r²SCAN gives HfZr2Zn6 in P6/mmm a nearest-neighbour Zn–Zn distance of 2.46 Å, a shortest Hf–Zn bond length of 2.93 Å and a shortest Zr–Zn bond length of 2.94 Å. r²SCAN predicts that hexagonal NbWRh6 in P-6m2, No. 187 has an electric field gradient Vzz at Nb of -2.63 ×10²¹ V/m², an EFG asymmetry (Nb) of 0.00, a modulus of the niobium nuclear quadrupole coupling e²Qq/h of 20.3 MHz, a highest-frequency Nb NQR line of 3.39 MHz, an electric field gradient Vzz at W of -5.96 ×10²¹ V/m² and an EFG asymmetry (W) of 0.00. r²SCAN+D3(BJ) gives rhombohedral RbBrF2 in R-3m, No. 166 (-2.25% biaxial strain in the (0001) plane) (remark: without LO-TO splitting) a maximum zone-center phonon frequency (no LO-TO splitting) of 461 cm-1. r²SCAN predicts that C_N (site 1 of 2) in monoclinic ScHf5N6 in C2/m, No. 12 (1 in 18) has an electronic DOS in a window of about ±0.4 eV centered on the Fermi energy of 0.270 states/eV per atom. r²SCAN predicts that a (021)-oriented surface of orthorhombic KV4O10 in Cmcm, No. 63 (KO2 termination above V and, on the other side, O termination above V) has a mean specific surface energy of 0.68 J m⁻² and an average isotropic surface stress (positive = tensile) of 0.4 N/m. PBEsol+SOC predicts that Ba2Sb in I4/mmm has an electron-phonon interaction constant λel-ph of 0.78, a relative contribution of the three lowest phonon branches to λ of 46 %, a SC transition temperature (Tc) of 2.5 K, a superconducting critical temperature Tc (anisotropic calculation) of 3.4 K, a Tc (McMillan) of 2.6 K and an Allen-Dynes superconducting critical temperature of 2.7 K. LDA gives BaCu2 in P6/mmm a frequency of the lowest Γ-point optical mode (negative values denote imaginary frequencies) of 104.4 cm-1. r²SCAN gives cubic Ba2InTeO6 in Fm-3m, No. 225 a magnetic moment of 0.00 μ_B/atom. r²SCAN gives rhombohedral Ca4Ag3Sn in R-3m, No. 166 a CIE L* of 79, an a* (CIELAB colour) of 5, a CIE 1976 b* coordinate of 19 and a C* (CIELAB color) of 20. r²SCAN gives trigonal ZrNbInC in P-3m1, No. 164 a bulk modulus B of 145 GPa. PBEsol+SOC gives orthorhombic SrMn3O4 in Cmmm, No. 65 an electronic DOS in a window of about ±0.2 eV centered on the Fermi energy of 0.443 states/eV per atom, a max. atomic spin moment ms of 3.720 μ_B and a maximum absolute m_orb over all atomic sites of 0.013 μ_B. r²SCAN+rVV10 with HSE06 band edges predicts that N_S in orthorhombic HfSnS3 in Pnma, No. 62 (site 4c at 0.01 0.25 0.89) has a (0/-) thermodynamic transition level above the valence band edge of 0.02 eV and a (0/-) thermodynamic transition level below the conduction band edge of 1.65 eV.